Simulation summary

At the r2SCAN+D3(BJ)-ATM level, ScInGaAl3P6 in P3 shows a volume of the unit cell of 264.1 Å³, a number of formula units Z of 1 and a volume per atom of 22.00 Å³.
At the GGA-PBEsol level, Sn₃Si₅ in R3m, No. 160 shows a volume of the unit cell (hexagonal axes) of 603.3 Å³ and a number of formula units Z of 3.
At the AM05 level, Zn₂MoO₇Se in P2₁, No. 4 shows a volume of the unit cell of 315.0 Å³ and a number of atoms in the cell of 22.
At the r2SCAN meta-GGA level, Bi₂CeLi₃ in P3̄m1, No. 164 shows a volume of the unit cell (Z = 1) of 145.3 Å³.
According to r2SCAN meta-GGA, ordered Hg₀.₄Zn₀.₃Cd₀.₃S₀.₆Te₀.₄ in Cm, No. 8 has a volume of the unit cell (40 atoms) of 1093 Å³.
At the GGA-PBEsol level, In₂Sc₆CN in Fm3̄m, No. 225 shows a volume of the unit cell of 714.0 Å³ and a number of formula units Z of 4.
According to GGA-PBEsol, WCo3Si4 in R3 has a volume of the unit cell (hexagonal axes, 24 atoms) of 283.0 Å³.
According to r2SCAN meta-GGA, Co₇Sc₄Ge₆ in Im3̄m, No. 229 has a volume of the unit cell (34 atoms) of 475.7 Å³.